Simulation summary

1. SrSnTe₂ in R3̄m, rhombohedral: r²SCAN+rVV10 high-frequency edge of the phonon DOS 160 cm-1, ωLO,max at Γ 160 cm-1, phonon band center 86 cm-1, Debye temperature from the mean phonon frequency 165 K, largest frequency gap in the phonon band structure 0 cm-1, zero-point energy 16.0 meV per atom
2. Bi₂Co₂O₇ in Fd3̄m, cubic: r²SCAN+U (remark: has imaginary modes; may be too low, without LO-TO splitting) high-frequency edge of the phonon DOS 640 cm-1
3. thiospinel CoRh₂S₄: r2SCAN high-frequency edge of the phonon DOS 381 cm-1, phonon band center 252 cm-1, Debye temperature from the mean phonon frequency 483 K, largest frequency gap in the phonon band structure 14 cm-1, zero-point energy 46.9 meV per atom, specific heat at constant volume at 298 K 0.389 J/(g K)
4. α-BaCaAlF₇: r2SCAN high-frequency edge of the phonon DOS 687 cm-1, ωLO,max at Γ 687 cm-1, phonon band center 290 cm-1, Debye temperature from the mean phonon frequency 556 K, largest frequency gap in the phonon band structure 83 cm-1, zero-point energy 53.9 meV per atom
5. potassium lead chloride in P2₁/c, monoclinic: r²SCAN+rVV10 high-frequency edge of the phonon DOS 231 cm-1, ωLO,max at Γ 231 cm-1, phonon band center 115 cm-1, Debye temperature from the mean phonon frequency 220 K, largest frequency gap in the phonon band structure 0 cm-1, zero-point energy 21.4 meV per atom
6. BaGe₂P₂ in P4₂mc, tetragonal: r2SCAN high-frequency edge of the phonon DOS 374 cm-1, ωLO,max at Γ 369 cm-1, phonon band center 189 cm-1, Debye temperature from the mean phonon frequency 363 K, largest frequency gap in the phonon band structure 48 cm-1, zero-point energy 35.2 meV per atom
7. MnInAlSe₄ in I4̄, tetragonal: r²SCAN+rVV10 high-frequency edge of the phonon DOS 381 cm-1, ωLO,max at Γ 381 cm-1, phonon band center 168 cm-1, Debye temperature from the mean phonon frequency 322 K, largest frequency gap in the phonon band structure 68 cm-1, zero-point energy 31.2 meV per atom
8. CaAl₂Se₂S₂ in Cccm, orthorhombic: r2SCAN high-frequency edge of the phonon DOS 498 cm-1, phonon band center 221 cm-1, Debye temperature from the mean phonon frequency 425 K, largest frequency gap in the phonon band structure 42 cm-1, zero-point energy 41.2 meV per atom, specific heat at constant volume at 298 K 0.491 J/(g K)
9. Ba₂OSe in Pnma, orthorhombic: r²SCAN+rVV10 high-frequency edge of the phonon DOS 414 cm-1, ωLO,max at Γ 414 cm-1, phonon band center 140 cm-1, Debye temperature from the mean phonon frequency 268 K, largest frequency gap in the phonon band structure 0 cm-1, zero-point energy 26.0 meV per atom
10. AlMoO₃ in P2₁/m, monoclinic: r²SCAN+U high-frequency edge of the phonon DOS 905 cm-1, ωLO,max at Γ 904 cm-1, phonon band center 426 cm-1, Debye temperature from the mean phonon frequency 817 K, largest frequency gap in the phonon band structure 38 cm-1, zero-point energy 79.2 meV per atom
11. Ga₂SeS₂ in I4₁md, tetragonal: r²SCAN+rVV10 high-frequency edge of the phonon DOS 402 cm-1, phonon band center 209 cm-1, Debye temperature from the mean phonon frequency 402 K, largest frequency gap in the phonon band structure 13 cm-1, zero-point energy 38.9 meV per atom, specific heat at constant volume at 298 K 0.398 J/(g K)
12. BYF in C2/m, monoclinic: r2SCAN high-frequency edge of the phonon DOS 504 cm-1, ωLO,max at Γ 504 cm-1, phonon band center 247 cm-1, Debye temperature from the mean phonon frequency 474 K, largest frequency gap in the phonon band structure 0 cm-1, zero-point energy 46.0 meV per atom; vs measured: Debye temperature = 389 K (calorimetric, from 1.5-25 K data, specific heat)
13. BaSr₂RhO₅ in Immm, orthorhombic: r2SCAN (remark: may be too low, without LO-TO splitting) high-frequency edge of the phonon DOS 771 cm-1
14. CuMnSbS4 in Imma: r2SCAN high-frequency edge of the phonon DOS 341 cm-1, phonon band center 186 cm-1, Debye temperature from the mean phonon frequency 356 K, largest frequency gap in the phonon band structure 22 cm-1, zero-point energy 34.5 meV per atom, specific heat at constant volume at 298 K 0.439 J/(g K)
15. calcium indate in Pnma, orthorhombic: r2SCAN high-frequency edge of the phonon DOS 660 cm-1, ωLO,max at Γ 660 cm-1, phonon band center 309 cm-1, Debye temperature from the mean phonon frequency 593 K, largest frequency gap in the phonon band structure 9 cm-1, zero-point energy 57.5 meV per atom
16. Rb₂CdCl₂F₂ in I4/mmm, tetragonal: r²SCAN+rVV10 high-frequency edge of the phonon DOS 400 cm-1, ωLO,max at Γ 374 cm-1, phonon band center 146 cm-1, Debye temperature from the mean phonon frequency 280 K, largest frequency gap in the phonon band structure 7 cm-1, zero-point energy 27.2 meV per atom